With r²SCAN+U, we obtain for Mg2CoWO6 (magnesium cobalt tungsten oxide) [P2_1/c, No. 14] a calculated direct gap Eg^dir of 2.92 eV and a calculated energy gap including spin-orbit interaction of 2.81 eV.

Calculations on V2OF5 [P1, No. 1] with r²SCAN+U yield an E_hull of 0.0 meV atom⁻¹ and a crystal density of 3.52 g/cm³.

Calculations on diffusion of interstitial O in diamond-cubic silicon [Fd-3m, No. 227] (q = 0) with r2SCAN (remark: At the highest saddle the closed shell isn't the lowest electronic state) yield a barrier to long-range migration in three dimensions of 2.62 eV.

Calculations on Ti2TaCo [P4/mmm] with r²SCAN + SOC yield a Ti orbital moment for magnetization along the c axis of -0.004 Bohr magnetons, a Co orbital moment for magnetization along the c axis of 0.045 Bohr magnetons, a Ta orbital magnetic moment (spin quantization axis along a) of 0.001 Bohr magnetons and a Co orbital magnetic moment (spin quantization axis along a) of 0.047 Bohr magnetons.

With r2SCAN, we obtain for ScRh3 [Pm-3m] a bulk elastic modulus of 205 GPa.

With r2SCAN, we obtain for intermetallic Ti5TaCo4 [P4/mmm, No. 123] a lightness (L*) of 76, a colour parameter a* of 1, a yellowness (b*) of -4 and a metric chroma C*ab of 4.

Calculations on Y4Ni2C5 (yttrium nickel carbide) [Pmm2, No. 25] with r2SCAN yield a reflectance at a wavelength of 450 nm of 36 %, a reflectance at a wavelength of 550 nm of 43 %, a reflectance at a wavelength of 633 nm of 44 % and a reflectance at a wavelength of 650 nm of 44 %.

With r2SCAN, we obtain for the 193Ir Mössbauer spectrum of Ca2TiIrO6 (calcium titanium iridium oxide) [P2_1/c, No. 14] an Ir IS vs. Ir metal of -1.05 mm/s.

With r²SCAN+rVV10, we obtain for a bilayer of NaNbCl6 a work of separation of 0.227 J/m2, a tangential interface stiffness (Kt) of 15.2 GPa/nm and an interlayer distance between facing atomic planes of 0.113 Å.

With r²SCAN with HSE06 band edges, we obtain for the O(i) defect in BiSc(BO3)2 [R-3, No. 148] (remark: further charges may be stable) a zero-phonon transition energy for electron capture by the q = 0 defect of 3.57 eV.

With r2SCAN, we obtain for hexaindium heptasulfide [P2_1/m, No. 11] (-1.5% equibiaxial strain in (010)) a maximum first-shell In–neighbour separation r_max of 3.064 Å and an ε⊥ (normal to the (010) plane) of 0.993 %.

With vdW-DF-cx, we obtain for BaSrCaFeS6 [F-43m, No. 216] (remark: doubtful: it includes the strain energy of another functional's geometry) a ΔHf of -1.4 eV/atom.

With r2SCAN, we obtain for AlCr4S8 (aluminum chromium sulfide) [F-43m, No. 216] (remark: without LO-TO splitting) a highest Γ-point phonon frequency of 420 cm⁻¹.

Calculations on Hf3SnSe7Te [P3m1, No. 156] with rev-vdW-DF2 yield a ΔHf of -1.0 eV/atom.

With revPBE+D3, we obtain for chalcopyrite cadmium tin phosphide a lattice parameter a of 5.883 Å and a unit cell dimension c of 11.486 Å. In experiments on CdSnP2 (I-42d), a = 5.9 Å.

Calculations on Rb2FeTe3O12 [R-3m, No. 166] with r2SCAN yield an average Bader charge of Rb of 0.91 e, an average Bader charge of Fe of 2.02 e, an average Bader charge of Te of 3.47 e and an average Bader charge of O of -1.19 e.

With r2SCAN, we obtain for CaLa2TiO6 (calcium lanthanum titanium oxide) [P2_1/c, No. 14] (T = 300 K) a force from third-order IFCs as % of that from second-order IFCs at classical thermal displacements of 14, a percentage contribution of four-phonon processes to the scattering of heat-carrying phonons of 10 and a coherence contribution to lattice thermal conductivity in percent of 17.

Calculations on delafossite LaCuO2 [R-3m] with r2SCAN yield a valence-band hole effective mass within the ab plane of 6.0 m0 and a hole mass parallel to the c-axis of 1.9 m0.

With DD-RSH-CAM, we obtain for Nb on Li's site in Li3NbO4 [P2/c] (site 2e at 0 0.09 0.25) an E(1+/0) - E_VBM of 5.18 eV, an E_CBM - E(1+/0) of 1.86 eV, an E(0/1-) - E_VBM of 5.36 eV, an E_CBM - E(0/1-) of 1.69 eV, an E(1-/2-) - E_VBM of 5.78 eV and an E_CBM - E(1-/2-) of 1.26 eV.

Calculations on W on Hf's site in amorphous La2Hf2O7 (mean over sites) with HSE06 (remark: this method missed its lab check; a learned potential made the glass) yield an Et − EV, vertical transition +2 → +1 of 4.18 eV, a vertical defect level below Ec, charge state +2 to +1 of 1.15 eV, an Et − EV, vertical transition +1 → +2 of 1.92 eV, a vertical defect level below Ec, charge state +1 to +2 of 3.41 eV, an Et − EV, vertical transition +1 → 0 of 4.73 eV and a vertical defect level below Ec, charge state +1 to 0 of 0.60 eV.

With HSE06, we obtain for K3Pm2TbTe6 (potassium promethium terbium telluride) [C2/m, No. 12] (remark: 4f levels left out) a calculated direct gap Eg^dir of 2.49 eV, a calculated energy gap including spin-orbit interaction of 1.58 eV and a calculated smallest direct gap including spin–orbit coupling (SOC) of 2.37 eV.

With HSE06, we obtain for BaZnMnTe3 (barium zinc manganese telluride) [Cmcm, No. 63] an ion-clamped dielectric constant of 7.64, a refractive index of 2.76, a n_max − n_min of 0.172, a sub-bandgap reflectance of 0.220 and an electronic polarizability of 29.5 Å³ per formula unit.

With r2SCAN, we obtain for zinc selenide [P4_2/mnm, No. 136] a bulk elastic modulus of 58 GPa. In experiments on ZnSe (cubic, F-43m), the bulk modulus is 59.5 GPa (single crystal, 298 K, from single-crystal elastic constants at constant E).

Calculations on Nb5S2 [C2/c] with r2SCAN yield a ΔHf of -0.6 eV/atom.

Calculations on Cs2Ac2USe6 [C2/m] with r²SCAN+rVV10 yield an E_hull of 52 meV atom⁻¹, an atomization energy per atom of 4.78 eV/atom, a crystal density of 5.49 g/cm³ and a formation energy with SOC of -1.922 eV/atom.

Calculations on amorphous Ge41S59 with r²SCAN with HSE06's shift (remark: a learned potential made the glass) yield a refractive index n at λ = 1550 nm of 2.498.

With r²SCAN+rVV10, we obtain for monolayer InSe on graphite an unrelaxed work of separation W_sep of 0.272 J/m2, an interface distance d of 3.45 Å, a work function Φ of the contact of 4.231 eV and a ΔE_vac on adding the sheet of 0.230 eV.

With r2SCAN, we obtain for intermetallic Y2Co2Al [Cmmm, No. 65] a g(EF) of 0.46 per eV per atom.

With r2SCAN, we obtain for ordered Sc0.125Al0.875N [Cm, No. 8] a Pugh's ratio B/G of 1.82, a P-wave velocity VP of 10.2 km s⁻¹, a shear wave velocity of 5.74 km s⁻¹, a Debye-averaged speed of sound of 6.39 km s⁻¹, a TD of 859 K and a κL,min of 2.5 W/mK.

Calculations on Li2HgSiTe4 [I-42m, No. 121] with r²SCAN+rVV10 shifted to the HSE06 gap yield a refractive index extrapolated to infinite wavelength of 2.75, an ion-clamped dielectric constant of 7.56, a n at 589 nm of 3.29, a long-wavelength Δn of 0.141, a birefringence at 589 nm of 0.339 and an E_onset (direct absorption, α = 1/μm) of 1.70 eV.

Calculations on intermetallic La3Au5 [Fdd2, No. 43] with r2SCAN yield a calculated energy gap including spin-orbit interaction of 0.00 eV.

With r2SCAN, we obtain for CaMgGe2 [Pnma] a crystal density of 3.93 g/cm³, an energy relative to the most stable decomposition products of 57 meV atom⁻¹, an atomization energy per atom of 3.36 eV/atom and a N(EF) of 0.23 per eV per atom.